First-principles data

Formula	Space group	experimental value	Theory	Result
Cs4La3PuS8	R-3m	-	r2SCAN+rVV10	electron eff. mass (ab plane) 8.4 m_e
BaSnO3	C2/c, monoclinic	BaSnO3 (cubic perovskite, Pm-3m): electron mass 0.36 m_e (film, 7.6e+20 carriers per cm³, degenerate n-type, raised by nonparabolicity)	r²SCAN	m_e* (⊥ ab) 0.37 m_e; electron effective mass along [010] 0.48 m_e; electron effective mass along a 0.51 m_e
PrOBr	P4/nmm, tetragonal	-	r²SCAN	electron eff. mass (ab plane) 0.99 m_e; m_e* along c 0.87 m_e
Pb3MgNb2O9	Cm, monoclinic	-	r²SCAN	electron effective mass along a 0.52 m_e; electron effective mass along [010] 1.9 m_e; m_e* along c 16 m_e
Ba3Ga(BO3)3	R-3, rhombohedral	-	r²SCAN	electron eff. mass (ab plane) 0.87 m_e; m_e* along c 0.65 m_e
Rb2SiBrCl5	I4mm, tetragonal	-	r2SCAN+rVV10	electron eff. mass (ab plane) 0.57 m_e; m_e* along c 0.49 m_e
Pb3MgCl8	R-3m, rhombohedral	-	r2SCAN+rVV10	electron eff. mass (ab plane) 0.54 m_e; m_e* along c 13 m_e
CsTlY2Se4	P-6m2	-	r2SCAN+rVV10	electron eff. mass (ab plane) 0.50 m_e; m_e* along c 24 m_e
MgV2O6	C2/m, monoclinic	-	r²SCAN	electron effective mass along [010] 1.7 m_e; effective mass m_n* for electrons 18° away from [101] 4.3 m_e; effective mass of electrons in the [10−1] direction 9.7 m_e
RbPt3AlO8	Cm, monoclinic	-	r²SCAN	effective electron mass at 2° to the c direction 2.5 m_e; electron effective mass along [010] 4.3 m_e; conduction-band effective mass 2° off the bc-plane normal 15 m_e
Ba5Y8Co4O21	I4/m	-	r2SCAN+U	electron eff. mass (ab plane) 1.6 m_e; m_e* along c 1.8 m_e
Mg30CdZnO32	P4/mmm, tetragonal	-	r²SCAN	electron eff. mass (ab plane) 0.38 m_e; m_e* along c 0.39 m_e
SrAs2S4	P1	-	r2SCAN+rVV10	m_e* at 4° from a 0.16 m_e; electron effective mass in a direction tilted 7 degrees from the perpendicular to the ab plane 1.2 m_e; m_e* at 21° from the (010) plane normal 2.0 m_e
LaInO3	P21/m, monoclinic	-	r²SCAN	effective electron mass at 8° to the c direction 0.47 m_e; electron effective mass along [010] 0.48 m_e; conduction-band effective mass 8° off the bc-plane normal 0.53 m_e
Fe4O3F5	Imm2, orthorhombic	-	r2SCAN+U	electron effective mass along a 8.1 m_e
C8H20Cl4MoO2	P21/c, monoclinic	-	r2SCAN+rVV10	conduction-band effective mass 4° off the bc-plane normal 15 m_e; effective electron mass at 4° to the c direction 24 m_e; electron effective mass along [010] 38 m_e